| crystal | space group | method | result |
|---|---|---|---|
| CdHg2Zn3Se3Te3 | P31m | Stillinger-Weber (force field) | volume of the conventional unit cell 332.9 Å³; number of atoms in the cell 12; volume per atom 27.74 Å³ |
| MnPd8 | I4/mmm | GGA-PBEsol | volume of the conventional unit cell 259.8 Å³; number of atoms in the cell 18 |